We ran HSE06+D3 on C4Cl4S3 (space group P-1) (+1.5% biaxial strain in the (001) plane, other dimensions held) and found that its average nearest-neighbor distance ⟨d_NN⟩ is 1.645 Å, its smallest first-neighbour distance of chlorine is 1.682 Å and its distance from Cl to its farthest first-shell neighbor is 2.035 Å.

When MgPd12Ag3 (space group P4/mmm) is calculated with r2SCAN meta-GGA, the volume is 15 Å³/atom.

We ran r2SCAN meta-GGA on NiCuAuZn (space group F-43m) and found that its ε_2 at 3 eV excluding the intraband (Drude) term is 8.2 and its ε_2 at 5 eV excluding the intraband (Drude) term is 5.5.

When Mn2FePd9 (space group P-3m1) (on the lattice of Mn2FeNi9) is calculated with HISS, the calculated band gap is 0.0 eV.